* C7H19IN2 [P21]: r2SCAN+rVV10 zz component of the I electric-field-gradient tensor in its principal axis system -2.80 ×10²¹ V/m², asymmetry parameter of the electric field gradient at I 0.87, I NQCC (absolute value) 46.6 MHz, highest ν_NQR(I) 12.6 MHz